We ran r2SCAN+SOC on negative charge carriers (e⁻) in barium silver antimonide (BaAgSb) in P63/mmc, no. 194 (remark: The undoped crystal's own electrons and holes change the coefficient by 10 μV/K or more up to 10¹⁸ per cm³ at 300 K, up to 10¹⁹ at 600 K and up to 10²⁰ at 900 K, and the second set's often at heavier doping and lower temperature too. Those values, of which some even have their sign reversed, hang on the gap, and on giving electrons and holes the same relaxation time. r2SCAN usually makes a gap too narrow. HSE06 gives these bands a gap of 0.33 eV) and found that its S at carrier concentration 1e+18 cm⁻³ and T = 300 K is -233 μV K⁻¹, its S at carrier concentration 1e+19 cm⁻³ and T = 300 K is -290 μV K⁻¹, its S at carrier concentration 1e+20 cm⁻³ and T = 300 K is -121 μV K⁻¹ and its S at carrier concentration 1e+21 cm⁻³ and T = 300 K is -45 μV K⁻¹. We ran r2SCAN on monoclinic wolframite-type cupric tungstate and found that its VB1–VB2 splitting in the spin channel of the VBM is 0.00 eV.